DFT results

Compound  Space group  System  Functional  Remark  Result  observed
NiCoAs4  P2/m  -  r²SCAN  -  energy above hull (E_hull) 14 meV per atom; E_coh 3.75 eV atom⁻¹; Fermi-level density of states 0.20 per eV per atom; Sommerfeld constant without mass enhancement 2.82 mJ/(mol K²); crystal density 7.29 g/cm³  -
Ag3TeS  R-3  -  r²SCAN  -  energy above hull (E_hull) 100 meV per atom; E_coh 2.77 eV atom⁻¹; Fermi-level density of states 0.55 per eV per atom; Sommerfeld constant without mass enhancement 6.45 mJ/(mol K²); crystal density 7.36 g/cm³; spin-orbit-corrected formation energy per atom -0.009 eV atom⁻¹  -
MnCu4Al5  P4/mmm  -2.25% biaxial strain in the (100) plane  PBEsol+DMFT  -  Sommerfeld coefficient γ 30.84 mJ/(mol K²)  -
Ir2NiO6  P42/mnm  (100) surface, 8.9 Å film  PBEsol+DMFT  -  Sommerfeld coefficient γ 38.592 mJ/(mol K²)  -
CuAgBr3  C2/c  -  r2SCAN+U+rVV10  -  energy above hull (E_hull) 50 meV per atom; Fermi-level density of states 0.97 per eV per atom; Sommerfeld constant without mass enhancement 11.45 mJ/(mol K²); crystal density 5.41 g/cm³  -
Ag2TeO5  Cc  -  r²SCAN  -  CV at 50 K 37.6 J/(mol K); CV at 100 K 75.2 J/(mol K); CV at 200 K 127.2 J/(mol K); CV at 298 K 156.0 J/(mol K); CV at 600 K 185.6 J/(mol K); CV at 1000 K 194.4 J/(mol K)  -
CuCo3Ca2  R-3m  -  PBEsol+DMFT  -  Sommerfeld coefficient γ 129.30 mJ/(mol K²)  -
Ta2MoSi6  C222  -  PBEsol+DMFT  -  Sommerfeld coefficient γ 5.958 mJ/(mol K²)  -
GaZnLa  P63mc  -  r²SCAN  -  energy above hull (E_hull) 0.0 meV per atom; E_coh 3.37 eV atom⁻¹; Fermi-level density of states 0.09 per eV per atom; Sommerfeld constant without mass enhancement 0.63 mJ/(mol K²); crystal density 6.55 g/cm³  -
B2 CoTi  -  -  PBEsol+DMFT  -  Sommerfeld coefficient γ 10.872 mJ/(mol K²)  -
Ba3PtAs  P21/c  -  r2SCAN+rVV10  -  energy above hull (E_hull) 43 meV per atom; E_coh 4.18 eV atom⁻¹; Fermi-level density of states 0.43 per eV per atom; Sommerfeld constant without mass enhancement 5.10 mJ/(mol K²); crystal density 6.39 g/cm³; spin-orbit-corrected formation energy per atom -0.979 eV atom⁻¹  -
Ni3In IMC  -  -  r²SCAN  -  volume change relative to the constituent elements -12.37 %; enthalpy of formation -22.24 kJ/mol; ΔE vs. competing phases 20.68 kJ/mol  -
Bi3PdBa  Pmn21  -  r2SCAN+rVV10  -  energy above hull (E_hull) 64 meV per atom; E_coh 3.42 eV atom⁻¹; Fermi-level density of states 0.50 per eV per atom; Sommerfeld constant without mass enhancement 5.90 mJ/(mol K²); crystal density 9.42 g/cm³; spin-orbit-corrected formation energy per atom -0.549 eV atom⁻¹  -
WC-type vanadium(III) nitride (VN)  P-6m2  -  PET-OMAD-S (machine-learned potential)  -  mean linear expansion coefficient α at 300 K 5.612 ppm/K; thermodynamic Grüneisen parameter γth at 300 K 1.548; isobaric heat capacity Cp at T = 300 K 33.70 J/(mol K); S at 298.15 K 21.96 J/(mol K)  VN (Fm-3m): linear thermal expansion coefficient = 8.1 10⁻⁶/K (294 to 1366 K, approximate), heat capacity = 9.08 cal/(mol K) (298.15 K, low-temperature calorimetry); VN (cubic, Fm-3m): standard entropy = 37 J/(mol K)
Ru2La3Ge3  C2/m  -  PBEsol+DMFT  -  Sommerfeld coefficient γ 11.824 mJ/(mol K²)  -
NiHoSb  F-43m  -  r²SCAN  -  vibrational contribution to the entropy at 50 K 10.8 J/(mol K); vibrational contribution to the entropy at 100 K 38.4 J/(mol K); vibrational contribution to the entropy at 200 K 81.3 J/(mol K); vibrational contribution to the entropy at 298 K 109.5 J/(mol K); vibrational contribution to the entropy at 600 K 160.8 J/(mol K); vibrational contribution to the entropy at 1000 K 198.6 J/(mol K)  -
Ag3Sn with 9 of 18 Ag atoms replaced by Cu and 3 of 6 Sn atoms by Al  -  -  r²SCAN  it fails the test of stability  volume change relative to the constituent elements -4.38 %; enthalpy of formation -0.01025 eV/atom; ΔE vs. competing phases 0.097 eV/atom  -
Pt3IrZr2Si4  P-4m2  -  r²SCAN  -  energy above hull (E_hull) 40 meV per atom; E_coh 6.43 eV atom⁻¹; Fermi-level density of states 0.16 per eV per atom; Sommerfeld constant without mass enhancement 3.8 mJ/(mol K²); crystal density 11.15 g/cm³; spin-orbit-corrected formation energy per atom -1.005 eV atom⁻¹  -
Ni2ScLaSi2  P-3m1  -  r²SCAN  -  energy above hull (E_hull) 0.0 meV per atom; E_coh 5.27 eV atom⁻¹; Fermi-level density of states 0.41 per eV per atom; Sommerfeld constant without mass enhancement 5.76 mJ/(mol K²); crystal density 5.64 g/cm³  -
PtTi3O  Cmcm  -  r²SCAN  -  energy above hull (E_hull) 25 meV per atom; E_coh 6.12 eV atom⁻¹; Fermi-level density of states 0.70 per eV per atom; Sommerfeld constant without mass enhancement 8.25 mJ/(mol K²); crystal density 8.62 g/cm³; spin-orbit-corrected formation energy per atom -1.611 eV atom⁻¹  -
Pu2PCl2  R-3m  -  r2SCAN+rVV10  -  energy above hull (E_hull) 45 meV per atom; E_coh 4.70 eV atom⁻¹; Fermi-level density of states 0.53 per eV per atom; Sommerfeld constant without mass enhancement 6.20 mJ/(mol K²); crystal density 7.41 g/cm³; spin-orbit-corrected formation energy per atom -1.938 eV atom⁻¹  -
NiSnSb2S6  C2/m  -  PET-OMat, harmonic, at constant volume, on a structure that the potential relaxed and DFT didn't  -  MLIP harmonic CV(298 K) 233 J/(mol K)  -
(100) divanadium trioxide surface (V2O3)  C2/m  thickness t = 9.9 Å  PBEsol+DMFT  -  Sommerfeld coefficient γ 8.850 mJ/(mol K²)  -
Ti6Ge  P-6m2  -  PET-OMat, harmonic, at constant volume, on a structure that the potential relaxed and DFT didn't  -  MLIP harmonic CV(298 K) 162.4 J/(mol K)  -